- Ba2Ag2SeTeBr2 in P4mm: hybrid DFT (HSE06) cell volume (8 atoms) 239.7 Å³
- BeO in P42/mnm: DFT (r2SCAN) cell volume (Z = 4) 56.88 Å³
- WCu in Pm-3m: DFT-PBEsol cell volume (2 atoms) 27.08 Å³
- Zr4TeO11 in P-1: hybrid DFT (HSE06) cell volume (32 atoms) 477.4 Å³, volume per atom 14.92 Å³
- K6NbSbSe8 in R3: DFT (r2SCAN) cell volume (hexagonal axes, 48 atoms) 1563 Å³
- RbPN2 in I4/mcm: DFT (LDA) cell volume 295.4 Å³, number of formula units Z 4
- AlB3N4 in Imm2: r2SCAN+D4 cell volume (Z = 2) 158.9 Å³
- InGa3Al4As8 in R3m: GFN1-xTB (tight binding) cell volume (hexagonal axes) 1099 Å³, number of formula units Z 3
- Ni2AgIn2 in P3m1: DFT (r2SCAN) cell volume (Z = 1) 84.66 Å³
- V2AlC MAX phase in P63/mmc: MACE-MPA-0 (machine-learned potential) cell volume (8 atoms) 96.57 Å³
- chalcopyrite MgGeP2: r2SCAN+rVV10 cell volume 349.8 Å³, number of formula units Z 4
- Ta2CN in P-3m1: DFT (LDA) cell volume (Z = 2) 87.40 Å³, volume per atom 10.92 Å³
- Ba2PbWO6 in C2/m: DFT (r2SCAN) cell volume 323.0 Å³, number of atoms in the cell 20
- CuHfZrS4 in Imma: DFT (r2SCAN) cell volume 556.6 Å³, number of atoms in the cell 28, volume per atom 19.88 Å³
- InGa2AlN2As2 in Pm: hybrid DFT (HSE06) cell volume 138.5 Å³, number of atoms in the cell 8, volume per atom 17.32 Å³
- TaOsBe2 in Fm-3m: DFT-PBE cell volume (16 atoms) 191.7 Å³, volume per atom 11.98 Å³
- La3Cu2Zn4 in C2/m: hybrid DFT (HSE06) cell volume 403.6 Å³, number of atoms in the cell 18
- Sb3AsO6 in P21: r2SCAN+rVV10 cell volume (20 atoms) 324.6 Å³
- D019 Mg3Y: hybrid DFT (HSE06) cell volume (Z = 2) 201.5 Å³
- AgI in F-43m: HSEsol cell volume (8 atoms) 274.1 Å³
- InGaN2 in Pmc21: DFT-PBE cell volume 109.8 Å³, number of formula units Z 2, volume per atom 13.72 Å³
- CsLiCdSe2 in Cm: hybrid DFT (HSE06) cell volume (40 atoms) 1173 Å³, volume per atom 29.32 Å³
- TiTaSb in I4/mmm: DFT (r2SCAN) cell volume 233.3 Å³, number of atoms in the cell 12
- MgLiCuSiSTe3 in P1: DFT-PBEsol cell volume 205.3 Å³, number of atoms in the cell 8